| Formula | Symmetry | Method | Volume of the unit cell (Z = 2) [Å³] |
|---|---|---|---|
| cubic Sc₄CuAg₃ | Im3̄m | PET-OMAD-S (machine-learned potential) | 298.8 |